Compound & Theory & Occupation n_5d per Eu atom & Barycentre of the filled part of the Eu 5d band referenced to the valence band edge E$_v$ [eV] & Occupation n_4f per Eu atom & Barycentre of the filled part of the Eu 4f band referenced to the valence band edge E$_v$ [eV] & Occupation n_4d per Mo atom & Barycentre of the filled part of the Mo 4d band referenced to the valence band edge E$_v$ [eV] \\
\hline
monoclinic Eu$_2$Mo$_3$O$_{12}$ & DFT (r2SCAN) & 1.1 & -3.08 & 6.2 & -0.91 & 3.4 & -3.88 \\